Calculated properties

[r2SCAN] BaZn13 (space group Fm-3c) (remark: metallic, and in good metals electrons carry most of the heat): bulk over shear modulus = 1.40, longitudinal sound speed = 4.71 km/s, transverse sound speed = 2.85 km/s, mean sound speed = 3.15 km/s, Debye temperature = 370 K, minimum lattice thermal conductivity = 0.90 W/(m K)
[r2SCAN+rVV10] monoclinic W2Te3Se (space group #6) (remark: metallic, and in good metals electrons carry most of the heat): bulk over shear modulus = 1.75, longitudinal sound speed = 2.85 km/s, transverse sound speed = 1.62 km/s, mean sound speed = 1.80 km/s, Debye temperature = 182 K, minimum lattice thermal conductivity = 0.39 W/(m K)
[r2SCAN] cubic MgZrF6: bulk over shear modulus = 2.06, longitudinal sound speed = 6.69 km/s, transverse sound speed = 3.63 km/s, mean sound speed = 4.05 km/s, Debye temperature = 479 K, minimum lattice thermal conductivity = 1.2 W/(m K)
[r2SCAN] rhombohedral V6Fe7 (space group #166) (remark: metallic, and in good metals electrons carry most of the heat): bulk over shear modulus = 1.75, longitudinal sound speed = 6.16 km/s, transverse sound speed = 3.51 km/s, mean sound speed = 3.90 km/s, Debye temperature = 503 K, minimum lattice thermal conductivity = 1.4 W/(m K)